| Formula | Symmetry | measured | Theory | Result |
|---|---|---|---|---|
| ilmenite-type MgSnO3 | R-3 | - | r2SCAN | D_calc 5.62 g/cm³; energy relative to competing phases 9 meV atom⁻¹; crystal binding energy relative to isolated atoms 5.01 eV per atom |
| cubic Laves phase Al₂La | - | density 4.74 g/cm³ (X-ray density) | PBE | D_calc 4.73 g/cm³; energy relative to competing phases -61 meV atom⁻¹; crystal binding energy relative to isolated atoms 4.19 eV per atom; Fermi-level density of states 0.69 per eV per atom |
| tetragonal Ni₂Sr₃O₅Cl₂ | I4/mmm, no. 139 | - | r2SCAN | D_calc 4.90 g/cm³; energy relative to competing phases 38 meV atom⁻¹; crystal binding energy relative to isolated atoms 4.82 eV per atom; Fermi-level density of states 0.16 per eV per atom |
| trigonal VTiS₂ | P3̄m1, no. 164 | - | r2SCAN | D_calc 4.36 g/cm³; crystal binding energy relative to isolated atoms 5.22 eV per atom |
| monoclinic W₃Fe₂O₁₂ | Pm, no. 6 | W3Fe2O12 (tetragonal): density 7150 kg/m³ | r2SCAN+U | D_calc 4.17 g/cm³; energy relative to competing phases 84 meV atom⁻¹ |
| tetragonal SrPF₇ | P42₁2, no. 90 | - | r2SCAN | D_calc 3.59 g/cm³; energy relative to competing phases 29 meV atom⁻¹; crystal binding energy relative to isolated atoms 4.56 eV per atom |
| KNbCl6 | F-43m | - | r2SCAN+rVV10 | D_calc 2.46 g/cm³; crystal binding energy relative to isolated atoms 3.72 eV per atom |
| Mn2Cu4InSn | P4/mmm | - | r2SCAN | D_calc 8.40 g/cm³; crystal binding energy relative to isolated atoms 3.50 eV per atom; Fermi-level density of states 0.26 per eV per atom |
| monoclinic Ga₇Mg₂Li₇O₁₆ | Pc, no. 7 | - | r2SCAN | D_calc 4.00 g/cm³; energy relative to competing phases 14 meV atom⁻¹; crystal binding energy relative to isolated atoms 4.77 eV per atom |
| YRu2Si2 | I4/mmm | - | PBEsol | D_calc 7.09 g/cm³; Fermi-level density of states 0.49 per eV per atom |
| hexagonal Pt₃Hf₃Sc₂C | P6₃/mcm, no. 193 | - | r2SCAN | D_calc 13.16 g/cm³; crystal binding energy relative to isolated atoms 6.82 eV per atom; Fermi-level density of states 0.847 per eV per atom |
| tetragonal ThRb₂Br₆ | I4/m, no. 87 | - | r2SCAN | D_calc 4.19 g/cm³; energy relative to competing phases 8 meV atom⁻¹; crystal binding energy relative to isolated atoms 3.76 eV per atom |
| TiMo6Mn | I4/mmm | - | r2SCAN | D_calc 9.25 g/cm³; energy relative to competing phases 95 meV atom⁻¹; crystal binding energy relative to isolated atoms 5.21 eV per atom; Fermi-level density of states 0.79 per eV per atom |
| Rb2CdIn4As | P4/nmm | - | PBEsol | D_calc 5.65 g/cm³; Fermi-level density of states 0.30 per eV per atom |
| tetragonal CrLiSe₂ | I4₁/amd, no. 141 | - | r2SCAN+rVV10 | D_calc 4.95 g/cm³; crystal binding energy relative to isolated atoms 3.67 eV per atom; Fermi-level density of states 0.116 per eV per atom |
| YRhAl4 | Cmcm | - | PBE | D_calc 4.54 g/cm³; energy relative to competing phases 73 meV atom⁻¹; crystal binding energy relative to isolated atoms 4.61 eV per atom; Fermi-level density of states 0.31 per eV per atom |